{"compound": "C12H9BrClN3O4", "space_group": "P-1", "method": "r2SCAN+rVV10", "average C Bader charge [e]": 0.32, "average H Bader charge [e]": 0.26, "average O Bader charge [e]": -0.88, "average N Bader charge [e]": -0.78, "average Br Bader charge [e]": -0.03, "average Cl Bader charge [e]": -0.23}
{"compound": "UOs4B4", "space_group": "I41/acd", "method": "r2SCAN", "average U Bader charge [e]": 1.75, "average Os Bader charge [e]": -0.26, "average B Bader charge [e]": -0.17}
{"compound": "Ce₇O₁₂", "space_group": "R-3", "method": "r2SCAN+U", "average Ce Bader charge [e]": 2.26, "average O Bader charge [e]": -1.32}
{"compound": "MgAg₄Au₄", "space_group": "I4/mmm", "method": "r2SCAN", "average Mg Bader charge [e]": 1.61, "average Ag Bader charge [e]": -0.02, "average Au Bader charge [e]": -0.38}
{"compound": "Y₅Rh₂Te₂", "space_group": "Cmce", "method": "r2SCAN+rVV10", "average Y Bader charge [e]": 1.57, "average Rh Bader charge [e]": -2.43, "average Te Bader charge [e]": -1.50}
{"compound": "TlAgPuTe₃", "space_group": "Cmcm", "method": "r2SCAN+rVV10", "average Tl Bader charge [e]": 0.52, "average Ag Bader charge [e]": 0.01, "average Pu Bader charge [e]": 1.59, "average Te Bader charge [e]": -0.71}
{"compound": "TlScSe2", "space_group": "R-3m", "method": "r2SCAN+rVV10", "average Tl Bader charge [e]": 0.57, "average Sc Bader charge [e]": 1.80, "average Se Bader charge [e]": -1.19}
{"compound": "C₁₁H₁₁ClN₂O₃", "space_group": "P-1", "method": "r2SCAN+rVV10", "average C Bader charge [e]": 0.40, "average H Bader charge [e]": 0.08, "average O Bader charge [e]": -1.04, "average N Bader charge [e]": -0.92, "average Cl Bader charge [e]": -0.26}
{"compound": "Sr₃Mn₂ScO₉", "space_group": "P-3m1", "method": "r2SCAN+U", "average Sr Bader charge [e]": 1.63, "average Mn Bader charge [e]": 2.02, "average Sc Bader charge [e]": 2.06, "average O Bader charge [e]": -1.22}
{"compound": "Sc₄Hf₂Al₃N₃", "space_group": "C2/c", "method": "r2SCAN", "average Sc Bader charge [e]": 1.55, "average Hf Bader charge [e]": 1.49, "average Al Bader charge [e]": -1.08, "average N Bader charge [e]": -1.99}
{"compound": "Y₆Al₂CN", "space_group": "Fm-3m", "method": "r2SCAN", "average Y Bader charge [e]": 1.53, "average Al Bader charge [e]": -2.35, "average C Bader charge [e]": -2.42, "average N Bader charge [e]": -2.07}
{"compound": "PaFeAsN", "space_group": "P4/nmm", "method": "r2SCAN", "average Pa Bader charge [e]": 2.33, "average Fe Bader charge [e]": 0.41, "average As Bader charge [e]": -1.21, "average N Bader charge [e]": -1.53}
{"compound": "K₄U₃ZrS₈", "space_group": "R-3m", "method": "r2SCAN+rVV10", "average K Bader charge [e]": 0.79, "average U Bader charge [e]": 1.90, "average Zr Bader charge [e]": 1.95, "average S Bader charge [e]": -1.35}
{"compound": "BaCaMg6", "space_group": "Amm2", "method": "r2SCAN", "average Ba Bader charge [e]": 0.85, "average Ca Bader charge [e]": 1.26, "average Mg Bader charge [e]": -0.35}
{"compound": "Y2Ir3AuGe4", "space_group": "P-4m2", "method": "r2SCAN", "average Y Bader charge [e]": 1.82, "average Ir Bader charge [e]": -1.30, "average Au Bader charge [e]": -0.69, "average Ge Bader charge [e]": 0.24}
{"compound": "ordered Ta₂.₅Nb₂.₅Si₃", "space_group": "Cm", "method": "r2SCAN", "average Ta Bader charge [e]": 0.71, "average Nb Bader charge [e]": 0.80, "average Si Bader charge [e]": -1.25}